DFT results

| Formula | Space group | Method | Result |
|---|---|---|---|
| C6H2Br4 | P21/c | rVV10 | unit-cell volume (24 atoms) 413.2 Å³ |
| Tl3NiCl5 | Cmcm | r2SCAN+U | unit-cell volume 961.6 Å³; number of formula units Z 4 |
| Zr2TaC3 | I4/mmm | GGA-PBE | unit-cell volume 148.5 Å³; number of formula units Z 2 |
| Ti2CuPdAl2 | C2/m, No. 12 | HSE | unit-cell volume (Z = 2) 182.4 Å³ |